compound, space group, case, functional, result
NbPd14Au, P4/mmm, -, DFT-PBEsol, DOS within ~0.4 eV of E_F 1.115 states/eV per atom
triclinic Sr₂ScMoO₆, P-1, -, r²SCAN+U, magnetic moment per atom 0.00 μB per atom
orthorhombic Na₂ZnBr₄, Pnma, -, r²SCAN+rVV10 and r²SCAN, Froehlich coupling parameter of the electron polaron 2.14; polaron binding energy E_pol (electron) 55 meV; electron-polaron mass m_pol 0.56 m_e; hole Fröhlich coupling constant 4.76; hole polaron binding energy 127 meV; mean polar LO phonon energy 25 meV
2H-MoS₂, -, S-site O adjacent to Mo-site Re, hybrid DFT (HSE06), M_tot (q = +1) 0 μ_B; M_tot (q = 0) 1 μ_B